- Ba1 Cu3 O12 Pd4 (Im-3, no. 204): r2SCAN+U shortest Cu–O distance 1.93 Å, shortest Pd–O distance 2.02 Å, shortest Ba–O distance 2.75 Å
- Na2 Po2 Zn1 (Ibam, no. 72): r2SCAN meta-GGA r²SCAN energy gap without spin-orbit interaction 1.49 eV
- Al4 C6 Zr3 (R-3m, no. 166): r2SCAN meta-GGA shear modulus 144 GPa, Young's modulus 347 GPa, Poisson coefficient 0.21, ρ_calc 4.76 g/cm3, incompressibility K 199 GPa, Ranganathan–Ostoja-Starzewski anisotropy index 0.03
- Cs1 H7 P4 (P1, no. 1): r2SCAN meta-GGA conduction-band effective mass at 18° from [1−1−1] 0.31 mₑ, conduction-band effective mass at 14° from [11−1] 1.4 mₑ, electron effective mass at 20° from the normal to the bc plane 2.5 mₑ
- Ba1 F6 Ti1 (R-3m, no. 166), O substituting for F (O_F): HSE06 hybrid DFT (-/0) level relative to the valence band maximum 3.49 eV, (-/0) level's depth below the conduction band minimum 3.22 eV
- NiSi on a-HfSiO4: r2SCAN meta-GGA (remark: a learned potential made the glass) vacuum WF of the gate electrode with the dielectric removed 4.695 eV, work per unit area to separate the interface without relaxation 0.606 J/m^2
- B2 C1 Hf2 (R-3m, no. 166): r2SCAN meta-GGA ρ_calc 11.84 g/cm3, energy relative to the most stable decomposition products 34 meV atom⁻¹, cohesive energy (E_coh) 7.62 eV/atom, electronic density of states at the Fermi level N(EF) 0.09 per eV per atom
- Ta1 Zn5 Zr4 (P4/mmm, no. 123): r2SCAN meta-GGA cell volume per atom 18 Å³/atom
- Cr1 Mn3 Pd12 (P4/mmm, no. 123): r2SCAN meta-GGA Cr 3d orbital occupancy per atom 4.8, occupied Cr 3d band center relative to the Fermi level -1.87 eV, Mn 3d orbital occupancy per atom 5.4, occupied Mn 3d band center relative to the Fermi level -3.10 eV, Pd 4d orbital occupancy per atom 9.4, occupied Pd 4d band center relative to the Fermi level -2.71 eV
- SnTcF6 (R-3): r2SCAN meta-GGA magnetic moment 0.0 μB/atom
- C6H8ClNO2 (P-1, no. 2): r2SCAN+rVV10 shifted to the HSE06 gap refractive index at 589 nm nearly parallel to a* 1.58, refractive index n for 589 nm light polarised at 30° to the c axis 1.89, index of refraction at 14° to the b-axis for a wavelength of 589 nm 1.97
- C17H13NOS2 (P-1, no. 2): r2SCAN+rVV10 ⟨q_Bader⟩(C) 0.07 e, ⟨q_Bader⟩(H) 0.07 e, ⟨q_Bader⟩(O) -1.21 e, ⟨q_Bader⟩(N) -1.27 e, ⟨q_Bader⟩(S) 0.22 e